Within r2SCAN+rVV10, C14H14O7Zn (P2_1) is found to have a mean Bader basin volume (Zn) of 9.9 Å³, a mean Bader basin volume (H) of 5.0 Å³, a mean Bader basin volume (C) of 9.3 Å³ and a mean Bader basin volume (O) of 16.2 Å³.
Au3Ba7Sr (Cm) was studied in r2SCAN+rVV10, where its mean Bader basin volume (Ba) equals 52.2 Å³, its mean Bader basin volume (Sr) equals 44.0 Å³ and its mean Bader basin volume (Au) equals 49.8 Å³.
IrLu2Rh (Fm-3m) was studied in r2SCAN, where its mean Bader basin volume (Lu) equals 13.3 Å³, its mean Bader basin volume (Rh) equals 21.8 Å³ and its mean Bader basin volume (Ir) equals 25.7 Å³.
C18H10N4 (C2/c) was studied in r2SCAN+rVV10, where its mean Bader basin volume (C) equals 10.2 Å³, its mean Bader basin volume (H) equals 6.1 Å³ and its mean Bader basin volume (N) equals 22.1 Å³.
Within r2SCAN+U+rVV10, CdCl8Fe2Rb (C2/m) is found to have a mean Bader basin volume (Rb) of 28.9 Å³, a mean Bader basin volume (Cd) of 15.7 Å³, a mean Bader basin volume (Fe) of 12.2 Å³ and a mean Bader basin volume (Cl) of 31.6 Å³.
Within r2SCAN, K6TlF12 (R-3) is found to have a mean Bader basin volume (K) of 19.5 Å³, a mean Bader basin volume (Tl) of 15.5 Å³ and a mean Bader basin volume (F) of 17.3 Å³.
AlMg2Sn (I4/mmm) was studied in r2SCAN, where its mean Bader basin volume (Mg) equals 7.2 Å³, its mean Bader basin volume (Al) equals 29.7 Å³ and its mean Bader basin volume (Sn) equals 39.5 Å³.
Within r2SCAN+rVV10, FeNb3Se10 (Pm) is found to have a mean Bader basin volume (Fe) of 11.3 Å³, a mean Bader basin volume (Nb) of 13.0 Å³ and a mean Bader basin volume (Se) of 25.9 Å³.
alpha-stannous fluoride (C2/c) was studied in r2SCAN, where its mean Bader basin volume (Sn) equals 23.0 Å³ and its mean Bader basin volume (F) equals 14.9 Å³.
GeRbScSe3 (P2_1/m) was studied in r2SCAN+rVV10, where its mean Bader basin volume (Rb) equals 27.8 Å³, its mean Bader basin volume (Sc) equals 10.7 Å³, its mean Bader basin volume (Ge) equals 18.8 Å³ and its mean Bader basin volume (Se) equals 35.5 Å³.
Sc3TiN4 (Cmmm) was studied in r2SCAN, where its mean Bader basin volume (Sc) equals 8.5 Å³, its mean Bader basin volume (Ti) equals 8.0 Å³ and its mean Bader basin volume (N) equals 13.2 Å³.
Cl5Cs3I2Pb2 (I4/mmm) was studied in r2SCAN+rVV10, where its mean Bader basin volume (Cs) equals 41.5 Å³, its mean Bader basin volume (Pb) equals 23.2 Å³, its mean Bader basin volume (I) equals 60.9 Å³ and its mean Bader basin volume (Cl) equals 34.5 Å³.